copper chromium sulfide CuCrS₂ (P6₃mc) by r2SCAN+rVV10 => unit cell volume (Z = 2) 129.2 Å³
yttrium copper titanium sulfide YCuTi₂S₆ (R3̄) by r2SCAN+rVV10 => unit cell volume (hexagonal axes) 588.9 Å³, number of formula units Z 3
cesium silver chloride Cs₂AgCl₇ (I4/mmm) by r2SCAN+D4 => unit cell volume 611.3 Å³, number of formula units Z 2
CH₄N₂S (Pmc2₁) by MACE-MPA-0+D3(BJ) (machine-learned potential) => unit cell volume 343.0 Å³, number of atoms in the cell 32
tetragonal PbTeO₃ by HSE06+D3 => unit cell volume (20 atoms) 328.8 Å³
FeZnTi2O6 (R3) by r²SCAN => unit cell volume (hexagonal axes, 30 atoms) 310.7 Å³
CaIrAl4Si2 (P4/mmm) by PET-OMAD-S (machine-learned potential) => unit cell volume (8 atoms) 142.6 Å³
Ba₆Sb₂P (P2₁/c) by r2SCAN+rVV10 => unit cell volume (18 atoms) 805.3 Å³
intermetallic FeRu₃ (Pmm2) by MACE-MPA-0 (machine-learned potential) => unit cell volume 53.10 Å³, number of atoms in the cell 4
CsInO2 (R-3m) by PBEsol+D3 => unit cell volume (hexagonal axes) 198.0 Å³, number of formula units Z 3
Ru2Si (Fm-3m) by CHGNet 0.3.0 (machine-learned potential) => unit cell volume (Z = 4) 182.4 Å³
calcium palladium silicide Ca₂PdSi (Amm2) by PET-OMAD-S (machine-learned potential) => unit cell volume (Z = 2) 191.5 Å³, volume per atom 23.94 Å³
Zn₂MoO₄(TeO₃) (P2₁) by vdW-DF2 => unit cell volume 343.6 Å³, number of atoms in the cell 22
rock-salt LiCl (Fm-3m) by vdW-DF => unit cell volume 144.9 Å³, number of atoms in the cell 8
intermetallic YScZnAg (F4̄3m) by PET-OMat-S (machine-learned potential) => unit cell volume (Z = 4) 346.7 Å³
GaInAsBi (P3m1) by PBE+D3 => unit cell volume (Z = 1) 124.7 Å³, volume per atom 31.17 Å³